compound; symmetry; functional; result
Hf4ZrS5Se5; Cm; rVV10; "volume of the unit cell 728.9 Å³; number of atoms in the cell 30"
trigonal cadmium zinc selenide Cd2ZnSe3; No. 156; GGA-PBEsol; "volume of the unit cell 157.2 Å³; number of formula units Z 1"
CdZn5OTe5; P3m1; SevenNet-l3i5 (machine-learned potential); "volume of the unit cell 333.0 Å³; number of atoms in the cell 12"
NiTi2As2O10; P21/c; PBE+U; volume of the unit cell (Z = 2) 388.2 Å³